We ran r²SCAN+U fit to orders, Monte Carlo on triclinic NbVF6 (space group P-1) and found that its TC from Jij fitted to energies of spin configurations is 47 K.